Computed values

Compound & Space group & Case & Theory & sub-direct-gap refractive index n(589 nm) & Birefringence at 589 nm (if below the direct band gap) \\
\hline
Tl$_2$SeBr$_4$ & I4/mmm & gap: HSE06, wavelength: 589, thickness: 500 & r²SCAN with independent particles and HSE06's gap, at 589 nm & 2.39 & 0.504 \\